Simulation summary

- potassium niobium tungsten oxide (KNbWO₆) (Ima2): r²SCAN volume of the conventional unit cell 568.8 Å³, number of atoms in the cell 36
- WAsBr (P6̄m2): rev-vdW-DF2 volume of the conventional unit cell (Z = 2) 119.0 Å³
- V₂PdGa intermetallic (P4/mmm): r²SCAN volume of the conventional unit cell 56.88 Å³, number of formula units Z 1, volume per atom 14.22 Å³
- In2HfSiO7 (Cm): GGA-PBEsol volume of the conventional unit cell (22 atoms) 297.5 Å³
- RuPdBe2 (Fm-3m): r²SCAN volume of the conventional unit cell (16 atoms) 173.0 Å³, volume per atom 10.81 Å³
- monoclinic InGaO₃ (C2/m): GGA-PBE volume of the conventional unit cell 257.5 Å³, number of atoms in the cell 20
- ThPt₂Sn intermetallic (P6₃/mmc): r²SCAN volume of the conventional unit cell (Z = 2) 173.0 Å³, volume per atom 21.63 Å³
- CdZnTeSe (R3m): HSE06+D3 volume of the conventional unit cell (hexagonal axes) 331.1 Å³, number of atoms in the cell 12
- lanthanum magnesium silicide (La₂MgSi₂) (Cmmm): r²SCAN volume of the conventional unit cell (10 atoms) 259.1 Å³, volume per atom 25.91 Å³
- molybdenum rhenium sulfide (MoReS₄) (Cm): PBE+D3(BJ) volume of the conventional unit cell 204.6 Å³, number of atoms in the cell 12
- Ba₂ZnSi₂O₇ (C2/c): r²SCAN+rVV10 volume of the conventional unit cell (48 atoms) 705.6 Å³, volume per atom 14.70 Å³
- Al₂GeAs (P4̄m2): r²SCAN volume of the conventional unit cell (Z = 1) 93.16 Å³, volume per atom 23.29 Å³